First-principles data

Formula & Symmetry & Functional & Result & measured \\
\hline
FeF3 & P21 & r2SCAN+U & mass density 3.82 g/cc; ΔE vs. competing phases 40 meV/atom & FeF3 (hexagonal): density = 3.52 g/cm³ \\
monoclinic AuBiBr$_{2}$I$_{2}$ & C2/m & r²SCAN & mass density 5.77 g/cc; atomisation energy per atom 2.30 eV atom⁻¹ & - \\
RbKCu2H4 & P2/c & r²SCAN & mass density 3.20 g/cc; ΔE vs. competing phases 2 meV/atom; atomisation energy per atom 2.54 eV atom⁻¹ & - \\
V2Fe4BeZn & R-3m & PBEsol & mass density 7.80 g/cc; DOS at the Fermi level 0.90 per eV per atom & - \\
tetragonal NbSTa & P4/nmm & r2SCAN+rVV10 & mass density 10.03 g/cc; atomisation energy per atom 6.85 eV atom⁻¹; DOS at the Fermi level 0.59 per eV per atom & - \\
rhombohedral Li$_{3}$NiSi & R3m & r²SCAN & mass density 2.79 g/cc; ΔE vs. competing phases 15 meV/atom; atomisation energy per atom 3.11 eV atom⁻¹; DOS at the Fermi level 0.21 per eV per atom & - \\
monoclinic erbium(III) chloride & C2/m & vdW-DF3-opt2 & mass density 3.95 g/cc; ΔE vs. competing phases -463 meV/atom & density = 3.77 g/cm³ \\
tetragonal Cs$_{2}$HgSe$_{4}$Sn & I$\bar{4}$2m & r2SCAN+rVV10 & mass density 5.68 g/cc; ΔE vs. competing phases -1 meV/atom; atomisation energy per atom 2.97 eV atom⁻¹ & - \\
rhombohedral IrNaTe$_{2}$ & R$\bar{3}$m & r2SCAN+rVV10 & mass density 7.79 g/cc; ΔE vs. competing phases 67 meV/atom; atomisation energy per atom 3.97 eV atom⁻¹ & - \\
Li2MnBr4 & I41/amd & r2SCAN+U+rVV10 & mass density 3.96 g/cc; ΔE vs. competing phases 14 meV/atom & - \\
orthorhombic Ga$_{2}$PtSc & Cmcm & r²SCAN & mass density 9.35 g/cc; atomisation energy per atom 4.80 eV atom⁻¹; DOS at the Fermi level 0.35 per eV per atom & - \\
trigonal INiO$_{6}$Rb & P312 & r2SCAN+rVV10 & mass density 4.52 g/cc; ΔE vs. competing phases 7 meV/atom; atomisation energy per atom 3.61 eV atom⁻¹ & - \\